According to r2SCAN+D3(BJ), Ga2S2Te (I4_1md) has an ε_∞ (isotropic average) of 5.832, a directionally averaged long-wavelength refractive index of 2.415 and a signed birefringence (n_ε − n_ω) of -0.082.